Within PBEsol, Cd3 Se7 Zn4 (R3) is found to have a volume of the conventional unit cell (hexagonal axes) of 1035 Å³, a number of formula units Z of 3 and a volume per atom of 24.64 Å³.
Al3 Ga1 P1 Sb3 (Cm) was studied in PET-OMat-S (machine-learned potential), where its unit cell volume (16 atoms) equals 441.5 Å³ and its volume per atom equals 27.59 Å³.